DFT results

crystal; space group; case; functional; plasma energy of the free electrons [eV]
K2BaCu3As3; R-3c; -; r2SCAN+rVV10, from the optical spectrum; 3.82
Cs2PtSn2; Cmmm; -; r2SCAN+rVV10, from the optical spectrum; 2.41
Li2ZnSi; P6_3/mmc; -; r2SCAN+rVV10, from the optical spectrum; 3.02
Ca2Ir2Ge; Immm; -; r2SCAN+rVV10, from the optical spectrum; 4.43
L12 yttrium trialuminide; -; wavelength: 555, thickness: 10; r2SCAN, from the optical spectrum; 5.93
CaZnPb; P6_3mc; -; r2SCAN, from the optical spectrum; 1.62
BaSrPt2P2; P-3m1; wavelength: 544, thickness: 10; r2SCAN+rVV10, from the optical spectrum; 4.82
LuSe3; Cmcm; -; r2SCAN+rVV10, from the optical spectrum; 1.73
K3Cu4S4; C2/m; -; r2SCAN+rVV10, from the optical spectrum; 2.00
PbNb2CCl2; P-3m1; -; r2SCAN+rVV10, from the optical spectrum; 4.13
W4TcSiB2; I4/mcm; -; r2SCAN, from the optical spectrum; 4.92
NiAs-type IrTe; -; -; r2SCAN+rVV10, from the optical spectrum; 6.24
ThGeS; I4/mmm; -; r2SCAN, from the optical spectrum; 4.40
Pt3In5Bi; P3m1; -; r2SCAN+rVV10, from the optical spectrum; 5.72
CaAl4; I4/mmm; -; r2SCAN, from the optical spectrum; 4.62
Ca3Au4P4; P-3m1; -; r2SCAN+rVV10, from the optical spectrum; 3.80